formula & space group & method & remark & magnetic moment [μB/formula unit] \\
\hline
orthorhombic Hf$_4$V$_2$O$_{13}$ & Ima2 & r2SCAN+U & - & 0.00 \\
monoclinic Ba$_3$RhO$_6$ & C2/m & DFT-r2SCAN & - & 0.00 \\
CoPd & P4/mmm & DFT-PBE & - & 2.21 \\
triclinic CuRuTa$_2$S$_4$ & P$\bar{1}$ & DFT-r2SCAN & - & 0.00 \\
tetragonal SrLa$_2$BeO$_5$ & I4/mcm & DFT-r2SCAN & - & 0.00 \\
rhombohedral ZnSi$_2$C$_2$ & R3m & DFT-r2SCAN & - & 0.00 \\
cubic Pb$_2$FeBiO$_6$ & Fm$\bar{3}$m & DFT-HSE06 & another spin order may be lower & 5.0 \\
tetragonal DyAgTe$_2$ & P$\bar{4}$2$_1$m & DFT-r2SCAN & other calculations of this phase find no net moment & 4.90 \\
bowieite (rhodium(III) sulfide) & - & DFT-r2SCAN & - & 0.00 \\
trigonal PdZr$_2$S$_4$ & P$\bar{3}$m1 & r2SCAN+rVV10 & - & 0.00 \\
USb2 & P4/nmm & DFT-r2SCAN & - & 0.00 \\
orthorhombic RbAg$_2$F$_7$ & Pnma & DFT-r2SCAN & - & 0.00 \\
tetragonal Mn$_2$As (dimanganese arsenide) & P4/nmm & WC & other calculations of this phase find no net moment & 4.97 \\
hexagonal CoCu & P6$_3$/mmc & DFT (LDA) & another spin order may be lower & 1.43 \\
triclinic UHBr$_6$ & P$\bar{1}$ & r2SCAN+rVV10 & - & 0.00 \\
trigonal CaMn$_2$Sb$_2$ & P$\bar{3}$m1 & r2SCAN+rVV10 & - & 0.00 \\
tetragonal Ac$_4$GeSe$_3$ & I4/mmm & r2SCAN+rVV10 & - & 0.00 \\
RbNb3O6 & P-62m & DFT-PBE & - & 0.00 \\
tetragonal La$_2$Mn$_4$AlGa$_3$C$_2$ & I4mm & DFT-r2SCAN & another spin order may be lower & 10.43 \\
cristobalite-type phosphorus oxynitride & I2$_1$2$_1$2$_1$ & r2SCAN+rVV10 & - & 0.00 \\
C1b MnCoSb & - & DFT-PBEsol & - & 3.24 \\
monoclinic Li$_2$Al$_2$W$_3$TeO$_{16}$ & P2 & DFT-r2SCAN & - & 0.00 \\
Ba2CuSi3 & P6/mmm & r2SCAN+rVV10 & - & 0.00 \\
triclinic Li$_5$NbO$_5$ & P$\bar{1}$ & DFT-HSE06 & - & 0.00 \\